DFT results

Task: estimate the r²SCAN result for NaLi5Sn4 (space group R3m).
Answer: volume of the conventional unit cell (hexagonal axes) 668.4 Å³, number of atoms in the cell 30 and volume per atom 22.28 Å³

Task: estimate the SevenNet-0 (machine-learned potential) result for ordered Mg0.25Zn0.75O (space group P3m1).
Answer: cell volume V 98.90 Å³ and number of atoms in the cell 8

Task: estimate the r²SCAN result for Hg3 Mg1 O4 (space group Pm).
Answer: unit cell volume 128.8 Å³ and number of formula units Z 1

Task: estimate the PBEsol+D3 result for Al4 Ba2 Ge1 Si3 (space group P-4m2).
Answer: cell volume 213.5 Å³ and number of formula units Z 1

Q: What does r²SCAN give for O6 Sb1 Tl1 U1 (space group Imma)?
A: The unit cell volume (36 atoms) is 624.6 Å³ and the volume per atom is 17.35 Å³.

Q: What does SevenNet-0 (machine-learned potential) give for N2 P1 Sn1 Zr4 (space group P-6m2)?
A: The volume of the unit cell is 132.0 Å³, the number of formula units Z is 1 and the volume per atom is 16.50 Å³.

Task: estimate the r²SCAN result for ordered Cd0.6Zn0.4S0.6Te0.4 (space group I-4m2).
Answer: unit-cell volume (20 atoms) 530.6 Å³

Task: estimate the r²SCAN result for As1 Ni1 S1 (space group P21/c).
Answer: unit cell volume 188.9 Å³, number of formula units Z 4 and volume per atom 15.74 Å³

Q: What does PET-OMAD-S (machine-learned potential) give for Os2 Re1 Si2 Y1 (space group Cmmm)?
A: The conventional cell volume (12 atoms) is 192.6 Å³.

Q: What does r²SCAN give for LiMgPdSi (space group F-43m)?
A: The unit cell volume is 227.4 Å³, the number of atoms in the cell is 16 and the volume per atom is 14.21 Å³.

Task: estimate the SevenNet-l3i5 (machine-learned potential) result for Rh1 Te1 Zn1 (space group F-43m).
Answer: unit cell volume 233.2 Å³ and number of atoms in the cell 12

Q: What does PBE give for Ca1 Mg2 Ni9 (space group R-3m)?
A: The conventional cell volume (hexagonal axes) is 478.8 Å³, the number of atoms in the cell is 36 and the volume per atom is 13.30 Å³.

Task: estimate the PBEsol result for CsAgAlF6 (space group C2).
Answer: cell volume (Z = 2) 330.7 Å³

Q: What does r²SCAN give for Cu1 Ga2 Pd1 (space group P4/mmm)?
A: The unit-cell volume (4 atoms) is 55.80 Å³.

Task: estimate the MACE-MPA-0 (machine-learned potential) result for LaAs3O8 (space group Cm).
Answer: cell volume V 328.4 Å³ and number of atoms in the cell 24

Q: What does MACE-MPA-0 (machine-learned potential) give for ZnCd3O4 (space group Pm-3m)?
A: The cell volume V (8 atoms) is 102.8 Å³ and the volume per atom is 12.85 Å³.

Task: estimate the r²SCAN result for Fe1 P2 Rh1 Sr1 (space group I-4m2).
Answer: cell volume V 181.3 Å³, number of formula units Z 2 and volume per atom 18.13 Å³

Q: What does MACE-MPA-0 (machine-learned potential) give for Lu3 Zr1 (space group Pm-3m)?
A: The unit cell volume is 109.2 Å³ and the number of formula units Z is 1.

Task: estimate the PET-OMAD-S (machine-learned potential) result for ZrPdSi (space group F-43m).
Answer: unit-cell volume (Z = 4) 219.4 Å³ and volume per atom 18.28 Å³

Q: What does r²SCAN give for Mo6 S8 Sr1 (space group R-3)?
A: The cell volume (hexagonal axes) is 873.0 Å³ and the number of formula units Z is 3.

Q: What does r2SCAN+U+rVV10 give for Ba2 Br6 Co1 (space group P21/c)?
A: The cell volume is 562.3 Å³ and the number of formula units Z is 2.

Q: What does Tersoff (force field) give for Si3C (space group P3m1)?
A: The unit cell volume (Z = 1) is 57.71 Å³ and the volume per atom is 14.43 Å³.

Task: estimate the r²SCAN result for Ga2 La1 Mg1 Pd1 (space group F222).
Answer: volume of the unit cell (20 atoms) 416.3 Å³

Task: estimate the r²SCAN result for Ir1 La2 Rh3 Sn4 (space group P-4m2).
Answer: unit-cell volume 218.2 Å³ and number of formula units Z 1